{"compound": "Al2BAs3", "space_group": "P3m1", "system": "at 3 GPa", "method": "DFT (r2SCAN)", "cell volume per atom [Å^3/atom]": 19.3}
{"compound": "CsVB2O6", "space_group": "Cmc21", "method": "DFT (r2SCAN)", "cell volume per atom [Å^3/atom]": 16.6}
{"compound": "AlMoTi₃", "space_group": "Cmcm", "method": "DFT (r2SCAN)", "σ_abs/V for a small spherical nanoparticle in water at λ = 400–700 nm [μm²/μm³]": 12, "σ_abs/V for a small spherical nanoparticle in water at λ = 700–1350 nm [μm²/μm³]": 3.5}
{"compound": "Cs₃SO₄F", "space_group": "P4̄3m", "method": "DFT (r2SCAN)", "minimum optical phonon frequency ω_min at the Γ point (imaginary modes negative) [cm⁻¹]": -35.73}
{"compound": "Ga₁₆Ru₇Sc₆", "space_group": "Fm3̄m", "method": "DFT (r2SCAN)", "ε′(633 nm)": -1.0, "optical dielectric constant (imaginary part, 633 nm)": 18}
{"compound": "Mo₁₅Se₁₉", "space_group": "P6₃/m", "system": "neutral Mo vacancy, 12i site at (0.18, 0.68, 0.13), Mo-rich conditions", "method": "DFT (r2SCAN)", "defect formation energy [eV]": 2.10}
{"compound": "FePd2Pt5", "space_group": "I4/mmm", "method": "DFT (r2SCAN)", "net magnetization [μ_B/atom]": 0.74}
{"compound": "AgPt₈", "space_group": "I4/mmm", "method": "SevenNet-l3i5 (machine-learned potential)", "bulk elastic modulus [GPa]": 199}
{"compound": "C₂₆H₂₀N₂O₄S₄", "space_group": "P1̄", "method": "r2SCAN+rVV10", "distance between the nearest carbon and hydrogen atoms [Å]": 1.08, "distance between the nearest carbon and oxygen atoms [Å]": 1.21, "C–C nearest-neighbor distance [Å]": 1.37, "distance between the nearest carbon and nitrogen atoms [Å]": 1.40, "distance between the nearest carbon and sulfur atoms [Å]": 1.69}
{"compound": "BiCeLi₃As", "space_group": "C2/m", "method": "DFT (r2SCAN)", "remark": "doubtful: it includes the strain energy of another functional's geometry", "formation energy from the elements [eV atom⁻¹]": -0.90}
{"compound": "BaHg2(BO3)2", "space_group": "P-1", "method": "r2SCAN shifted to the HSE06 gap", "long-wavelength index of refraction": 1.90, "electronic part of the relative permittivity (ε_el)": 3.62, "refractive index at 589 nm": 1.96, "birefringence Δn at long wavelengths": 0.300, "birefringence value (Δn) at λ = 589 nm": 0.349, "V_d": 23}
{"compound": "Bi2Ti2O7", "space_group": "P21", "method": "r2SCAN+U", "net magnetization [μ_B/atom]": 0.00}
{"compound": "ZrCuPO₅", "space_group": "C2/c", "method": "DFT (r2SCAN)", "⟨d_NN⟩ (Cu site, 3-fold coordination) [Å]": 2.043}
{"compound": "Rb₂Se₂", "space_group": "P6̄2m", "method": "r2SCAN+rVV10", "C11 [GPa]": 29.4, "C12 [GPa]": 17.0, "C13 [GPa]": 11.4, "C33 [GPa]": 19.7, "C44 [GPa]": 10.4}
{"compound": "TiAlLiO₄", "space_group": "P4₃22", "system": "temperature: 300", "method": "hybrid DFT (HSE06)", "lattice thermal conductivity (LTC) along the highest-LTC direction, HSE06-BTE, 300 K [W m-1 K-1]": 7.00, "average isotopically pure lattice thermal conductivity at room temperature (BTE, HSE06) [W m-1 K-1]": 6.68, "fractional four-phonon scattering rate Γ_4/Γ_tot of heat-carrying phonons at room temperature from the HSE06 Boltzmann transport equation (BTE) [%]": 6.9, "thermal-conductivity-weighted median phonon mean free path at room temperature from HSE06 BTE calculations [nm]": 64.3, "a-axis lattice thermal conductivity at room temperature (BTE, HSE06) [W m-1 K-1]": 6.47, "bb component of the lattice thermal conductivity tensor at room temperature (BTE with HSE06 force constants) [W m-1 K-1]": 6.47}
{"compound": "C₁₃H₁₃ClCuN₂O₃", "space_group": "P1̄", "method": "r2SCAN+rVV10", "average QTAIM atomic volume of N [Å3]": 11.9, "average QTAIM atomic volume of H [Å3]": 6.1, "average QTAIM atomic volume of Cu [Å3]": 10.8, "average QTAIM atomic volume of C [Å3]": 9.5, "average QTAIM atomic volume of O [Å3]": 15.4, "average QTAIM atomic volume of Cl [Å3]": 31.3}